Calculations on Ga5InLa12 (space group Immm, No. 71) with r2SCAN meta-GGA yield an electrons per atom (filled shells, In 5p) of 2.5, a band centre from the Fermi level (filled shells, In 5p) of -1.05 eV, an electrons per atom (filled shells, Ga 4s) of 1.1, a band centre from the Fermi level (filled shells, Ga 4s) of -5.76 eV, an electrons per atom (filled shells, Ga 4p) of 2.1 and a band centre from the Fermi level (filled shells, Ga 4p) of -1.26 eV.
Calculations on Sn2InCsF8 (space group P-1, No. 2) with r2SCAN meta-GGA yield an electrons per atom (filled shells, Sn 5s) of 1.7, a band centre from the valence band top (filled shells, Sn 5s) of -2.89 eV, an electrons per atom (filled shells, Sn 5p) of 0.9, a band centre from the valence band top (filled shells, Sn 5p) of -3.14 eV, an electrons per atom (filled shells, F 2p) of 5.6 and a band centre from the valence band top (filled shells, F 2p) of -3.63 eV.
With r2SCAN meta-GGA, we obtain for PtV6As (space group Pm-3, No. 200) an electrons per atom (filled shells, V 3d) of 4.0, a band centre from the Fermi level (filled shells, V 3d) of -1.76 eV, an electrons per atom (filled shells, Pt 5d) of 8.7, a band centre from the Fermi level (filled shells, Pt 5d) of -4.79 eV, an electrons per atom (filled shells, As 4s) of 1.5 and a band centre from the Fermi level (filled shells, As 4s) of -12.68 eV.
Calculations on CoNi7 (space group Fm-3m) with r2SCAN meta-GGA yield an electrons per atom (filled shells, Co 3d) of 7.7, a band centre from the Fermi level (filled shells, Co 3d) of -2.81 eV, an electrons per atom (filled shells, Ni 3d) of 8.8 and a band centre from the Fermi level (filled shells, Ni 3d) of -2.45 eV.